First-principles data

CaPt$_{3}$Cu$_{2}$ in P6/mmm was studied in r²SCAN (remark: doubtful), where its near-Fermi-level density of states (DOS, window half-width ≈ 0.2 eV) equals 0.498 states/eV per atom.
YNiSiN in P4/nmm was studied in GGA-PBEsol, where its near-Fermi-level density of states (DOS, window half-width ≈ 0.2 eV) equals 0.367 states/eV per atom, its Hill shear modulus equals 80.65 GPa, its VRH-averaged elastic modulus E equals 207.8 GPa, its second-order elastic constant C$_{11}$ equals 212.9 GPa, its second-order elastic constant C$_{12}$ equals 127.3 GPa and its second-order elastic constant C$_{13}$ equals 120.2 GPa.
Y3PtZn2 in P-3m1 (on the lattice of Sc3PtZn2) was studied in HSE, where its near-Fermi-level density of states (DOS, window half-width ≈ 0.2 eV) equals 0.482 states/eV per atom.
Y$_{3}$Au$_{2}$Ag$_{3}$ in P$\bar{6}$2m (under uniaxial strain of +3% in the [11$\bar{2}$0] direction, other dimensions fixed) was studied in MS-PBEl, where its near-Fermi-level density of states (DOS, window half-width ≈ 0.2 eV) equals 0.554 states/eV per atom.
Within HSE, SiC in Cm is found to have a near-Fermi-level density of states (DOS, window half-width ≈ 0.2 eV) of 0.122 states/eV per atom.
LaCoNiP$_{2}$ in I$\bar{4}$m2 (-1% equibiaxial strain in (001)) was studied in DFT-LDA, where its near-Fermi-level density of states (DOS, window half-width ≈ 0.2 eV) equals 1.004 states/eV per atom, its spin polarisation near the Fermi level equals -8.43 % and its maximum atom-resolved spin moment equals 0.248 Bohr magnetons.
Within HSE, YMgPd$_{6}$ in P4/mmm (fixed CaMgPd$_{6}$ cell) is found to have a near-Fermi-level density of states (DOS, window half-width ≈ 0.2 eV) of 0.523 states/eV per atom.
CuAuSn$_{8}$ in C222 was studied in v2-sregTM (remark: doubtful), where its near-Fermi-level density of states (DOS, window half-width ≈ 0.2 eV) equals 0.443 states/eV per atom.
Within GGA-PBEsol, LaAg2Pt3 in Cmmm is found to have a near-Fermi-level density of states (DOS, window half-width ≈ 0.2 eV) of 0.447 states/eV per atom, a Hill shear modulus of 56.51 GPa, a VRH-averaged elastic modulus E of 150.1 GPa, a direction-averaged Drude plasma frequency of 4.405 eV, a directionally averaged resistivity–mean free path product of 16.17 10⁻¹⁶ Ω m² and a VRH Poisson's ratio of 0.328.
Nb$_{3}$W$_{3}$AlSn in R3 was studied in r2SCAN+rVV10, where its near-Fermi-level density of states (DOS, window half-width ≈ 0.2 eV) equals 0.479 states/eV per atom.
Within DFT-LDA, La$_{2}$YBiTe$_{2}$ in Imm2 is found to have a near-Fermi-level density of states (DOS, window half-width ≈ 0.2 eV) of 0.514 states/eV per atom.
Ni$_{2}$CuAl in Pmmm was studied in MS-B86bl, where its near-Fermi-level density of states (DOS, window half-width ≈ 0.2 eV) equals 0.339 states/eV per atom, its average electron speed at the Fermi level equals 5.594 10⁵ m/s and its structural energy difference relative to the P4/mmm form equals 50.99 meV per atom.
Within GGA-PBEsol, Ti$_{2}$Ta$_{3}$V$_{3}$ in Immm (20 GPa) is found to have a near-Fermi-level density of states (DOS, window half-width ≈ 0.2 eV) of 1.491 states/eV per atom.
Sr2Ru4Ge2AsP in Amm2 (-1% biaxial strain in the (100) plane) was studied in HSEsol+SOC, where its near-Fermi-level density of states (DOS, window half-width ≈ 0.2 eV) equals 0.318 states/eV per atom, its strain energy E$_{s}$ equals 2.555 meV per atom and its average in-plane normal stress (+ tensile, − compressive) equals -2.329 GPa.
HfCu4Ga in F-43m was studied in DFT-LDA, where its near-Fermi-level density of states (DOS, window half-width ≈ 0.2 eV) equals 0.555 states/eV per atom.
Within DFT-LDA, a sheet of HfZrV$_{2}$S$_{8}$ in C2/m (thickness 1 layer) is found to have a near-Fermi-level density of states (DOS, window half-width ≈ 0.2 eV) of 0.612 states/eV per atom, a spin polarisation near the Fermi level of 86.24 % and a maximum atom-resolved spin moment of 0.933 Bohr magnetons.